Task: estimate the HSE06 hybrid DFT result for Zn2InGa (No. 123).
Answer: volume 18.8 A^3/atom

Task: estimate the r2SCAN meta-GGA result for Sc2Al (No. 194) (under biaxial strain of -0.5% in the (10-10) plane).
Answer: volume 21.2 A^3/atom

Q: What does r²SCAN+rVV10 give for La3ZnN (No. 221)?
A: The volume is 25.9 A^3/atom.

Task: estimate the r2SCAN meta-GGA result for Sr2RhIr (Amm2).
Answer: volume 27.7 A^3/atom